First-principles data

HfNiSi3 (P2/m) by PBEsol+DMFT -> electronic heat capacity coefficient γ 2.235 mJ/(mol K²)
tetragonal FePtP (No. 129) by PBEsol+DMFT -> electronic heat capacity coefficient γ 8.448 mJ/(mol K²)